Formula; Symmetry; Theory; Result
Mn2VSi; F-43m; DFT-LDA; unit cell volume (16 atoms) 176.9 Å³
YAgTa2Te6; Cm, monoclinic; r2SCAN+rVV10; "unit cell volume (Z = 2) 565.2 Å³; volume per atom 28.26 Å³"
Ba2Sr4MgIn; P4mm, tetragonal; PET-OMat-S (machine-learned potential); unit cell volume (Z = 1) 382.2 Å³
Sr2Hf3O8; C2/m, monoclinic; r²SCAN; "unit cell volume 393.9 Å³; number of atoms in the cell 26"
KAg; P4/mmm; RPBE; "unit cell volume (2 atoms) 78.12 Å³; volume per atom 39.06 Å³"
FeCo; P4mm, tetragonal; r²SCAN; "unit cell volume 91.28 Å³; number of atoms in the cell 8"
YAl3Se6; P1; r2SCAN+rVV10; "unit cell volume (40 atoms) 1049 Å³; volume per atom 26.22 Å³"
LiZrAu4; F-43m, cubic; r²SCAN; "unit cell volume 451.4 Å³; number of atoms in the cell 24"
Pa3Tc2RhSn3; P-6, hexagonal; r²SCAN; unit cell volume (Z = 1) 191.0 Å³
RuPt; Pmma; GGA-PBEsol; "unit cell volume 56.77 Å³; number of formula units Z 2"
Rh3Sn2; P-6m2, hexagonal; r²SCAN; "unit cell volume 89.30 Å³; number of formula units Z 1"
SnSTe; P3m1, trigonal; rev-vdW-DF2; unit cell volume (Z = 3) 243.5 Å³
anticotunnite lithium oxide; -; GGA-PBEsol; unit cell volume (12 atoms) 91.42 Å³
Y2Ir2In; Immm, orthorhombic; r²SCAN; "unit cell volume 215.1 Å³; number of atoms in the cell 10; volume per atom 21.51 Å³"
LaRhSb; Pnma, orthorhombic; r²SCAN; "unit cell volume 282.1 Å³; number of atoms in the cell 12"
Al5N2As3; Imm2, orthorhombic; HSE; unit cell volume (Z = 2) 336.0 Å³